| Formula | Space group | Functional | Result |
|---|---|---|---|
| VMnFeGe | F-43m | DFT-r2SCAN | cell volume V 208.0 Å³; number of atoms in the cell 16 |
| NaCl-type ThSe | - | DFT-r2SCAN | cell volume V 209.9 Å³; number of formula units Z 4 |
| TiVCo₂Sb₂ | P-4m2 | PET-OMat-S (machine-learned potential) | cell volume V 100.3 Å³; number of formula units Z 1; volume per atom 16.71 Å³ |
| Al₄NPAs₂ | P-42m | DFT-r2SCAN | cell volume V 147.2 Å³; number of formula units Z 1 |
| TiGaO3 | R3c | DFT-r2SCAN | cell volume V (hexagonal axes) 307.8 Å³; number of formula units Z 6 |
| yuanjiangite (AuSn) | - | SevenNet-l3i5 (machine-learned potential) | cell volume V 95.52 Å³; number of formula units Z 2 |
| CaEu₂WO₆ | R-3 | r2SCAN+rVV10 | cell volume V (hexagonal axes, Z = 3) 405.9 Å³; volume per atom 13.53 Å³ |
| In₅N₃P₂ | R3m | PET-MAD-S 1.6 (machine-learned potential) | cell volume V (hexagonal axes) 576.4 Å³; number of atoms in the cell 30 |